DFT results

HgGeAsBr (P3m1) / r2SCAN+rVV10 / unit cell volume 107.1 Å³ / number of formula units Z 1 / volume per atom 26.78 Å³
RhCo3 (Cmc21) / DFT (PBE) / unit cell volume 189.9 Å³ / number of formula units Z 4
Nb3IrPdIn3 (P-6) / r2SCAN meta-GGA / unit cell volume 148.5 Å³ / number of formula units Z 1
TaMn2P2 (I4/mmm) / optPBE-vdW / unit cell volume 127.9 Å³ / number of formula units Z 2 / volume per atom 12.79 Å³